When GaAl3 (P21/m) is calculated with DFT (PBE), the unit cell volume is 136.1 Å³ and the number of formula units Z is 2.
We ran MACE-MPA-0 (machine-learned potential) on Zr2N2O (C2/m) and found that its unit cell volume (30 atoms) is 377.5 Å³ and its volume per atom is 12.58 Å³.
We ran r2SCAN+U on Ra3Fe2O7 (Ccce) and found that its unit cell volume (48 atoms) is 726.7 Å³.
When GdCr4C4 (I4/m) is calculated with SevenNet-0 (machine-learned potential), the unit cell volume is 194.4 Å³ and the number of formula units Z is 2.
When Cd4ZnSe2Te3 (Imm2) is calculated with DFT (r2SCAN), the unit cell volume (20 atoms) is 624.8 Å³ and the volume per atom is 31.24 Å³.
When Ba2SrY4O9 (R3c) is calculated with DFT (r2SCAN), the unit cell volume (hexagonal axes) is 1599 Å³ and the number of formula units Z is 6.
We ran DFT (r2SCAN) on Mn4FeRu3Ni4Al4 (P-43m) and found that its unit cell volume is 198.6 Å³, its number of formula units Z is 1 and its volume per atom is 12.41 Å³.
When InSn3 (Fm-3m) is calculated with PET-MAD-S 1.6 (machine-learned potential), the unit cell volume is 424.8 Å³ and the number of atoms in the cell is 16.
When ordered Hg0.75Zn0.25Te (I-42m) is calculated with SevenNet-0 (machine-learned potential), the unit cell volume (16 atoms) is 558.1 Å³.
When Hf3VN (Pm-3m) is calculated with DFT (PBEsol), the unit cell volume is 82.73 Å³, the number of formula units Z is 1 and the volume per atom is 16.55 Å³.
We ran DFT (PBE) on HfAu2 (I4/mmm) and found that its unit cell volume is 112.3 Å³ and its number of formula units Z is 2.
When scheelite-type LuVO4 (I41/a) is calculated with DFT (r2SCAN), the unit cell volume (24 atoms) is 271.5 Å³ and the volume per atom is 11.31 Å³.
We ran DFT (PBEsol) on L12 ZrAl3 (Pm-3m) and found that its unit cell volume (Z = 1) is 67.35 Å³.
When Ba2Pt3AuZn4 (P-4m2) is calculated with DFT (r2SCAN), the unit cell volume is 211.9 Å³ and the number of formula units Z is 1.
When AgCrS2 (R3m) is calculated with DFT (PBEsol), the unit cell volume (hexagonal axes, 12 atoms) is 209.2 Å³.
When zinc-blende SiGe is calculated with CHGNet 0.3.0+D3(BJ) (machine-learned potential), the unit cell volume is 169.9 Å³ and the number of formula units Z is 4.
When KMg2BiTe (Pnma) is calculated with HSE06+D3, the unit cell volume is 586.8 Å³ and the number of formula units Z is 4.
When HgZnSTe (R3m) is calculated with Stillinger-Weber (force field), the unit cell volume (hexagonal axes, 24 atoms) is 631.4 Å³.
We ran DFT (PBEsol) on In7NP6 (R3m) and found that its unit cell volume (hexagonal axes, Z = 3) is 1005 Å³.
We ran DFT (r2SCAN) on La5RuTl2 (Pbam) and found that its unit cell volume is 511.7 Å³ and its number of formula units Z is 2.
When CaAgAsO4 (Cmcm) is calculated with DFT (r2SCAN), the unit cell volume (Z = 4) is 388.1 Å³.
When RhSn2 (Fm-3m) is calculated with DFT (r2SCAN), the unit cell volume (Z = 4) is 256.3 Å³.
We ran DFT (r2SCAN) on CaWF6 (P312) and found that its unit cell volume (8 atoms) is 120.6 Å³ and its volume per atom is 15.07 Å³.
When AgGaSe2 (P-4m2) is calculated with LAK, the unit cell volume (Z = 1) is 105.0 Å³.